Calculated properties

Compound, Symmetry, Functional, Result
ZrSc₇Bi₄, #121, DFT-HSE06, volume of the unit cell (24 atoms) 583.9 Å³; volume per atom 24.33 Å³
SrPt₂SiAl, #119, rev-vdW-DF2, volume of the unit cell (Z = 2) 193.8 Å³
rock-salt HfN, #225, DFT-r2SCAN, volume of the unit cell 92.67 Å³; number of atoms in the cell 8
CsBa₂NiO₄, #127, r²SCAN+U, volume of the unit cell 315.5 Å³; number of formula units Z 2
ZrCuSiAs, #129, optB86b-vdW, volume of the unit cell 128.7 Å³; number of atoms in the cell 8
Cu2HfSi, Cmcm, DFT-r2SCAN, volume of the unit cell (16 atoms) 227.2 Å³
AgAl, #123, DFT-PBEsol, volume of the unit cell (Z = 4) 130.8 Å³
RbHg₂VBr₈, #2, r²SCAN+rVV10, volume of the unit cell (Z = 1) 379.7 Å³; volume per atom 31.64 Å³
BaLa, #164, HSE03+SOC, volume of the unit cell 199.3 Å³; number of formula units Z 2
GaAlF4, Cmcm, DFT-r2SCAN, volume of the unit cell 349.0 Å³; number of formula units Z 4
GeC, #156, SevenNet-0 (machine-learned potential), volume of the unit cell 243.7 Å³; number of atoms in the cell 20; volume per atom 12.18 Å³
NiVO₃, #107, DFT-r2SCAN, volume of the unit cell (10 atoms) 135.7 Å³
Sc₁₃Hf₃, #38, DFT-r2SCAN, volume of the unit cell (Z = 2) 776.6 Å³
ordered ZnS₀.₁₂₅Se₀.₈₇₅, #156, PET-OMat-S (machine-learned potential), volume of the unit cell 371.3 Å³; number of atoms in the cell 16
Cs₂HgSn₃Se₈, #19, DFT (LDA), volume of the unit cell 1719 Å³; number of atoms in the cell 56
LuGa₃, #221, DFT-PBE, volume of the unit cell (Z = 1) 74.88 Å³